DFT results

With r²SCAN, we obtain for triclinic NbSiO₄ [P1] a unit cell volume of 988.6 Å³ and a number of formula units Z of 12. Calculations on tetragonal Ca₂Lu₂O₅ [P4/mmm] with SOGGA yield a unit cell volume (9 atoms) of 134.7 Å³. Calculations on wurtzite AlP with PBE yield a unit cell volume (4 atoms) of 83.44 Å³ and a volume per atom of 20.86 Å³. With PBE, we obtain for triclinic Li₁₁Mn₂O₇ [P1] a unit cell volume (20 atoms) of 197.0 Å³. With r²SCAN, we obtain for MgIrZn2 [I4/mmm] a unit cell volume of 114.4 Å³, a number of atoms in the cell of 8 and a volume per atom of 14.30 Å³. With PBE, we obtain for Cu2ZnSnS4 [I-4] a unit cell volume of 328.0 Å³ and a number of formula units Z of 2. Calculations on KNaBi2S4 [C2/m] with r²SCAN yield a unit cell volume of 411.7 Å³ and a number of formula units Z of 2. With r2SCAN+rVV10, we obtain for monoclinic TlCuPSe₃ [P2₁/c] a unit cell volume (24 atoms) of 591.1 Å³ and a volume per atom of 24.63 Å³.